Computed values

- La3Ru3Al (space group Cmcm, orthorhombic): r²SCAN energy above hull 72 meV/atom, cohesive energy 5.23 eV/atom, states at Fermi level 0.60 per eV per atom, unenhanced Sommerfeld coefficient 9.80 mJ/(mol K²), density 7.89 g/cm³
- RaHgF5 (space group Immm, orthorhombic): r²SCAN energy above hull 70 meV/atom, cohesive energy 3.32 eV/atom, states at Fermi level 0.24 per eV per atom, unenhanced Sommerfeld coefficient 3.99 mJ/(mol K²), density 5.62 g/cm³, formation energy with spin-orbit coupling -2.427 eV/atom